Simulation summary

With v2-sregTM, we obtain for MnCo4Ga3 [R-3m] ((0001)-plane biaxial strain: -3.6%) a net magnetic moment of 0.61 μB per atom. Calculations on conduction-band electrons in Ba3Ca2Si2N6 [C2/c] with HSE06 with spin–orbit coupling yield a Seebeck coefficient at 600 K (doping 1e+18 per cm³) of -509 μV/K, a Seebeck coefficient at 600 K (doping 1e+19 per cm³) of -313 μV/K and a Seebeck coefficient at 600 K (doping 1e+20 per cm³) of -136 μV/K. With r²SCAN, we obtain for a (001)-oriented CaLaCuSe2S surface [Cmcm] (outermost layer half a layer of CaCuS, subsurface Se) a filled surface states above valence top of 0.51 eV and a tensile surface stress averaged over directions of 0.0 N/m. Calculations on tetragonal Hf5Te4(110)/rhombohedral KLaO2(10-14) with r2SCAN+rVV10 with HSE06 band edges (remark: this method failed a lab check: a barrier's change between two metals on one substrate) yield an electron barrier of 0.43 eV and a hole barrier of 4.70 eV. With r2SCAN+U, we obtain for CrPO4 [Pnma] an energy above hull of 28 meV/atom and a density of 3.80 g/cm³. With r2SCAN+U, we obtain for CoInGaO4 [Imma] a mean on site force constant (Co) of 176 N/m, a mean on site force constant (In) of 309 N/m, a mean on site force constant (Ga) of 300 N/m and a mean on site force constant (O) of 205 N/m. Calculations on Sr2CoScPO3 [P4/nmm] with HSE yield a computed band gap of 0.00 eV. With r²SCAN, we obtain for Sm3SbO3 [C2/m] (T/K = 300) a median free path (heat carriers) of 23 nm, a median speed (heat carriers) of 2.1 km/s and a median lifetime (heat carriers) of 10 ps. With r²SCAN, we obtain for Pt2AgZn3 [P4/mmm] a mean Bader basin volume (Pt) of 18.4 Å³, a mean Bader basin volume (Ag) of 17.7 Å³ and a mean Bader basin volume (Zn) of 11.2 Å³. Calculations on Pd3Te2Se2 [Cm] with HISS yield a volume of 21.2 Å³ per atom. Calculations on Na5H7S4O18 [P-1] with r²SCAN yield an electron mass (at 12° from [011]) of 0.53 m_e, an electron mass (at 25° from [1−10]) of 0.54 m_e and an electron mass (at 17° from [11−1]) of 0.55 m_e. With r²SCAN, we obtain for Hf2Ta2C3 [C2/m] a states at Fermi level with spin-orbit coupling of 0.24 per eV per atom and a cohesive energy with spin-orbit coupling of 7.99 eV/atom.